{"compound": "K2PbHgO4", "space_group": "P2/m", "method": "r2SCAN shifted to the HSE06 gap", "n(589 nm) nearly ⊥ ab": 2.12, "index of refraction along b at a wavelength of 589 nm": 2.30, "589 nm refractive index along an indicatrix axis inclined at 4° to a": 2.32}